Compound & Symmetry & Theory & Result \\
\hline
CaMg$_{4}$ & I4/m & r²SCAN & energy above hull 67 meV/atom; cohesive energy 1.80 eV/atom; states at Fermi level 0.43 per eV per atom; unenhanced Sommerfeld coefficient 5.10 mJ/(mol K²); density 1.76 g/cm³ \\
La3Ni3Ga2 & Cmcm & r²SCAN & energy above hull 62 meV/atom; cohesive energy 4.39 eV/atom; states at Fermi level 0.74 per eV per atom; unenhanced Sommerfeld coefficient 14.00 mJ/(mol K²); density 7.36 g/cm³ \\
Ca$_{2}$Pd$_{2}$Zn & C2/c & r²SCAN & energy above hull 9 meV/atom; cohesive energy 3.46 eV/atom; states at Fermi level 0.42 per eV per atom; unenhanced Sommerfeld coefficient 5.00 mJ/(mol K²); density 5.59 g/cm³ \\
TlBaFe$_{2}$Cl$_{8}$ & C2/m & r2SCAN+U+rVV10 & energy above hull 110 meV/atom; states at Fermi level 0.71 per eV per atom; unenhanced Sommerfeld coefficient 20.2 mJ/(mol K²); density 3.46 g/cm³; formation energy with spin-orbit coupling -1.476 eV/atom \\
VNiPd$_{14}$ & P4/mmm & r²SCAN & energy above hull 21 meV/atom; cohesive energy 4.25 eV/atom; states at Fermi level 1.10 per eV per atom; unenhanced Sommerfeld coefficient 41.6 mJ/(mol K²); density 11.37 g/cm³ \\
ZrTiCS & P$\bar{6}$m2 & r²SCAN & energy above hull 35 meV/atom; cohesive energy 6.69 eV/atom; states at Fermi level 0.22 per eV per atom; unenhanced Sommerfeld coefficient 2.04 mJ/(mol K²); density 5.43 g/cm³ \\
Ba2PdPt3Al4 & P-4m2 & r²SCAN & energy above hull 60 meV/atom; cohesive energy 4.87 eV/atom; states at Fermi level 0.53 per eV per atom; unenhanced Sommerfeld coefficient 12.5 mJ/(mol K²); density 8.47 g/cm³; formation energy with spin-orbit coupling -0.897 eV/atom \\
ScZr$_{3}$Fe & Pnma & r²SCAN & energy above hull 132 meV/atom; cohesive energy 5.10 eV/atom; states at Fermi level 0.89 per eV per atom; unenhanced Sommerfeld coefficient 10.45 mJ/(mol K²); density 5.82 g/cm³ \\
Mn$_{4}$O$_{3}$F$_{5}$ & Imm2 & r2SCAN+U & energy above hull 45 meV/atom; states at Fermi level 0.07 per eV per atom; unenhanced Sommerfeld coefficient 2.0 mJ/(mol K²); density 4.35 g/cm³ \\
LaYGeSe & R3m & r2SCAN+rVV10 & energy above hull 39 meV/atom; cohesive energy 5.48 eV/atom; states at Fermi level 0.14 per eV per atom; unenhanced Sommerfeld coefficient 1.36 mJ/(mol K²); density 5.78 g/cm³ \\
MgAu$_{2}$Al & Fm$\bar{3}$m & r²SCAN & energy above hull 47 meV/atom; cohesive energy 3.52 eV/atom; states at Fermi level 0.25 per eV per atom; unenhanced Sommerfeld coefficient 2.36 mJ/(mol K²); density 11.1 g/cm³; formation energy with spin-orbit coupling -0.500 eV/atom \\
Ba$_{2}$TiAs$_{2}$ & Ibam & r2SCAN+rVV10 & energy above hull 92 meV/atom; cohesive energy 4.27 eV/atom; states at Fermi level 0.58 per eV per atom; unenhanced Sommerfeld coefficient 6.80 mJ/(mol K²); density 5.16 g/cm³ \\